Simulation summary

K2MnP2S6 (space group P21/c) | r2SCAN+rVV10 | mean K on-site force constant: 22 N/m | mean Mn on-site force constant: 69 N/m | mean P on-site force constant: 392 N/m | mean S on-site force constant: 144 N/m
Li4Al3Ge3O12I (space group P-43n) | r²SCAN | mean Li on-site force constant: 53 N/m | mean Al on-site force constant: 469 N/m | mean Ge on-site force constant: 632 N/m | mean O on-site force constant: 302 N/m | mean I on-site force constant: 30 N/m